amorphous Co0.69Ta0.19B0.12 / DFT (r2SCAN) (remark: a learned potential made the glass) / mass density ρm 11.051 g/cc / average coordination number 12.115 / average bond length 2.536 Å / formation energy 0.003 eV/atom